First-principles data

Crystal  Symmetry  Method  Remark  Result
Y<sub>2</sub>Fe<sub>2</sub>O<sub>7</sub>  Fd-3m, no. 227  r2SCAN  -  energy above the convex hull 0.0 meV per atom; cohesive energy 5.98 eV per atom; DOS at the Fermi level 0.16 per eV per atom; γ<sub>bare</sub> 4.3 mJ/(mol K²); D<sub>calc</sub> 5.37 g cm⁻³
amorphous Ta<sub>75</sub>N<sub>25</sub>  -  r2SCAN  a learned potential made the glass; some cells are partly ordered  DOS at the Fermi level 0.52 per eV per atom; γ<sub>bare</sub> 1.4 ×10⁻⁴ k_B/K per atom
amorphous Fe74B13Co7Nb6  -  r2SCAN  a learned potential made the glass  vibrational entropy (300 K) 3.19 k_B per atom; zero-point energy (ZPE) 44.5 meV per atom
TiP-type HfAs  P63/mmc  r²SCAN, harmonic, at constant volume  -  harmonic phonon specific heat C<sub>ph</sub> at 298 K using the r2SCAN functional 47.2 J/(mol K)